Crystal; Space group; Case; Functional; Remark; Result; experimental value
ThH2Br2; R-3m; -; HSE06; -; calculated Eg 3.7 eV; -
VNbSiGe; Pmm2; -; AM05; -; ΔHf -0.3 eV per atom; -
Hf3NbC2N2; R-3m; -; r2SCAN with the coupling to phonons; -; electronic specific heat coefficient γ calculated with r2SCAN 9.02 mJ/(mol K²); -
ScHfTi; P-6m2; -; r2SCAN; -; "μ_0M_s 0.11 T; electron spin polarisation at εF -29 %"; -
BaMgTe2O7; Ama2; substitutional chlorine impurity at the oxygen site, site 8c at 0.01 0.34 0.81, in the growth that favours it most; r2SCAN with HSE06 band edges; -; E_form (EF at midgap) 1.81 eV; -
Al2MoO6; P42/mnm; at 600 K; r2SCAN; -; "intragranular κ_lat along the a axis (grain size 100 nm) 4.8 W m⁻¹ K⁻¹; phonon thermal conductivity in the b direction inside one 100 nm grain 4.8 W m⁻¹ K⁻¹; c-axis lattice thermal conductivity of a single 100 nm grain 4.1 W m⁻¹ K⁻¹"; -
Mg17Zn5Ga2Se24; Pm; -; r2SCAN; -; volume 26 A^3/atom; -
Sc2ZrAu3; P2/m; -; r2SCAN; -; Fermi-level density of states 0.72 per eV per atom; -
LiGePSe; R3m; -; r2SCAN; -; ΔHf -0.5 eV per atom; -
Na3PrY2Te6; C2/m; -; r2SCAN+rVV10; -; CBM effective mass 0.46 mₑ; -
NiTi3V2(PO4)6; R3; -; r2SCAN+U; -; "NN P–O separation 1.48 Å; NN Ti–O separation 1.87 Å; NN Ni–O separation 1.98 Å; NN V–O separation 2.15 Å"; -
CaSc3Fe; Pm-3m; -; r2SCAN; -; "real dielectric function ε1(633 nm) -1.0; dielectric loss factor ε″ at 633 nm wavelength 21"; -
HfZrS; C2/m; -; r2SCAN; -; "Vzz at the Hf nucleus -2.59 ×10²¹ V/m²; EFG asymmetry parameter η at the Hf site 0.39; magnitude of CQ(Hf) 211 MHz; position of the highest-frequency peak in the hafnium NQR spectrum 44.6 MHz; Vzz at the Zr nucleus -1.03 ×10²¹ V/m²; EFG asymmetry parameter η at the Zr site 0.54"; -
La3RuSn; Pm; -; r2SCAN; -; "μ_0M_s 0.035 T; electron spin polarisation at εF -1 %"; -
B2 VRu; -; -; r2SCAN; -; "Drude plasma energy ħΩ_p 6.60 eV; square root of the mean-square Fermi velocity 4.81 ×10⁵ m/s; ρλ 5.82 ×10⁻¹⁶ Ω m²; transport spin polarisation 48 %"; -
Y2RuIr; Fm-3m; -; r2SCAN; -; Fermi-level density of states 0.45 per eV per atom; -
Ir4Sn3Pb5; P-43m; -; HSE06; -; ΔHf -0.1 eV per atom; -
Ag3PO4; I-42m; -; r2SCAN; -; ρ_calc 6.07 g/cc; Ag3PO4 (P-43n): density = 6.37 g/cm³
CsInUBr6; P-31c; -; r2SCAN+U shifted to the HSE06 gap; -; "calculated absorption onset energy minus bandgap 0.03 eV; threshold energy for direct absorption of 10 per micrometer 4.01 eV; α_dir(589 nm) 0.00 per μm; theoretical maximum power conversion efficiency of a 0.5 μm thick solar cell from direct absorption 7.1 %"; -
GdSnS; P4/nmm; -; PBEsol; -; volume 27 A^3/atom; -
Nb4WCr3N4; Amm2; +1% uniaxial strain along [100]; HSE06; -; volume 11 A^3/atom; -
MgPd5Bi; P4/mmm; -; r2SCAN; -; "bare conduction-electron plasma energy Ep 4.91 eV; smallest principal value of unscreened ħω_p 4.59 eV; lowest plasmon energy 9.00 eV; quasi-static Q_LSPR (−ε1/ε2) at 633 nm 0.34; solar absorptivity of the opaque material 36 %; fraction of daylight transmitted by a 10-nm-thick film 21 %"; -
CoIn2; P4/mmm; -; r2SCAN+rVV10; -; "N(E) within ~0.2 eV of EF 0.625 states/eV per atom; ⟨vF⟩ 5.154 10⁵ m/s"; -
magnesium tungsten oxide; Pbcn; -; r2SCAN; -; ΔHf -2.6 eV per atom; MgWO4 (P2/c): formation enthalpy = -366.3 kcal/mol (298 K)
Ag4CuF6; P4/mnc; -; r2SCAN; -; net magnetization 0.1 μB per atom; -
L12 erbium trialuminide; -; -; r2SCAN; -; "Er 5d PDOS per atom integrated over occupied states 2.8; barycentre of the filled part of the Er 5d band referenced to the Fermi energy -2.58 eV; Al 3p PDOS per atom integrated over occupied states 2.0; barycentre of the filled part of the Al 3p band referenced to the Fermi energy -3.36 eV"; -
Hg4Cu; I4/mmm; -; optB88-vdW; doubtful: it relaxed to a cell whose proportions differ from the given one's by over 8%; ΔHf 0.0 eV per atom; -
C16H14Cl3N3O; P-1; -; r2SCAN+rVV10 shifted to the HSE06 gap; -; "static index of refraction (electronic only) 1.95; high-frequency dielectric constant 3.79; index of refraction at 589 nm 2.12; optical anisotropy Δn in the long-wavelength limit 0.720; optical birefringence at 589 nm 1.041; threshold energy for direct absorption of 1 per micrometer 2.93 eV"; -
BaAg2GaGe; P4/nmm; -; r2SCAN; -; "interband ε2 at 0.5 eV 82; interband ε2 at 0.75 eV 41; interband ε2 at 1 eV 28; interband ε2 at 1.25 eV 24; interband ε2 at 1.5 eV 17; interband ε2 at 2 eV 11"; -
Sr4CaSi3; I4/mcm; -; r2SCAN; -; "elastic shear modulus 26.0 GPa; modulus of elasticity in tension 62.8 GPa; Poisson's ratio 0.21; ρ_calc 3.14 g/cc; B 35.9 GPa; universal anisotropy index A^U 0.29"; -
Zr3Rh2In3; P-62m; -; TM; -; volume 20 A^3/atom; -
BiPuO4; I41/amd; -; r2SCAN+U; -; avg. Im ε_inter for λ from 800 to 2500 nm 6.9; -